Calculated properties

- AsCdNaO$_4$ (space group I$\bar{4}$): LDA cell volume 215.6 Å³, number of formula units Z 2
- Sb$_2$Sr$_{10}$Te$_7$ (space group I$\bar{4}$m2): r²SCAN+rVV10 cell volume 1433 Å³, number of atoms in the cell 38
- N$_{11}$Na$_3$V$_6$ (space group P4bm): r²SCAN+rVV10 cell volume (40 atoms) 546.2 Å³
- Al$_2$VW$_3$ (space group P4/mmm): MACE-MPA-0 (machine-learned potential) cell volume 89.39 Å³, number of atoms in the cell 6
- Bi$_3$Li$_3$Mg$_5$Sn (space group R3m): HSE cell volume (hexagonal axes) 931.7 Å³, number of atoms in the cell 36, volume per atom 25.88 Å³
- As$_2$CsKMnO$_6$ (space group P2$_1$): r²SCAN+U cell volume 428.3 Å³, number of atoms in the cell 22
- Br$_4$Fr$_2$IP (space group I4mm): r²SCAN+D3(BJ)-ATM cell volume 664.3 Å³, number of formula units Z 2
- TaNb3C2Se4 (space group Cm): HSE06+D3(BJ) cell volume (20 atoms) 323.4 Å³, volume per atom 16.17 Å³
- CdSe$_2$Zn (space group R3m): LAK cell volume (hexagonal axes) 323.5 Å³, number of atoms in the cell 12
- zircon-type ScPO4 (space group I41/amd): rVV10 cell volume (24 atoms) 258.2 Å³, volume per atom 10.76 Å³
- AlNa$_3$O$_{12}$Os$_2$Si$_2$ (space group I4$_1$/acd): r²SCAN cell volume 1762 Å³, number of atoms in the cell 160
- BaIn$_3$Pt (space group I4mm): r²SCAN cell volume 270.5 Å³, number of atoms in the cell 10
- BIn$_2$P$_3$ (space group Imm2): r²SCAN cell volume (12 atoms) 242.5 Å³
- Hf2Ta2C2AsP (space group P-6m2): GGA-PBEsol cell volume (8 atoms) 113.5 Å³, volume per atom 14.19 Å³
- Cu$_2$Mn$_2$Ni (space group C2/m): r²SCAN cell volume 122.2 Å³, number of formula units Z 2
- HfO$_4$Sn (space group Cmmm): GGA-PBEsol cell volume 147.7 Å³, number of formula units Z 2, volume per atom 12.31 Å³
- AsIn (space group Pa$\bar{3}$): r²SCAN cell volume (Z = 8) 417.8 Å³, volume per atom 26.11 Å³
- demicheleite-(Cl) (BiClS) (space group Pnma): r²SCAN+D3(BJ) cell volume (Z = 4) 308.9 Å³
- AsTeTh (space group P4/nmm): PET-OMat-S (machine-learned potential) cell volume (6 atoms) 165.5 Å³
- ClINa$_2$ (space group P4/mmm): GGA-PBEsol cell volume (4 atoms) 112.6 Å³
- AlSb (space group R$\bar{3}$m): optB88-vdW cell volume (hexagonal axes) 315.2 Å³, number of atoms in the cell 12
- Cs2CaMgCl6 (space group P4/mmm): r²SCAN+rVV10 cell volume 283.0 Å³, number of formula units Z 1, volume per atom 28.30 Å³
- CaCsI$_3$ (space group Cmcm): r²SCAN cell volume (Z = 4) 898.2 Å³
- Sc2GaAlO6 (space group P-6m2): r²SCAN cell volume (10 atoms) 106.7 Å³
- In3GaAlN5 (space group Cm): HSE cell volume (20 atoms) 269.1 Å³
- BiPtTb (space group F$\bar{4}$3m): PET-OMat-S (machine-learned potential) cell volume 309.0 Å³, number of atoms in the cell 12
- S$_4$SnZr (space group Imma): LDA cell volume (Z = 4) 536.8 Å³
- Cd2OTe (space group I-42d): SevenNet-l3i5 (machine-learned potential) cell volume (Z = 4) 395.6 Å³, volume per atom 24.72 Å³
- InO$_8$P$_2$Ta (space group C2/m): r²SCAN cell volume (Z = 2) 378.7 Å³
- rhombohedral LiIrSe₂ (space group R3̄m, no. 166): HSE cell volume (hexagonal axes) 222.3 Å³, number of atoms in the cell 12, volume per atom 18.52 Å³
- OsTeZr (space group F$\bar{4}$3m): r²SCAN cell volume (Z = 4) 253.2 Å³
- SnSSe (space group Pbcm): LDA cell volume 346.8 Å³, number of atoms in the cell 12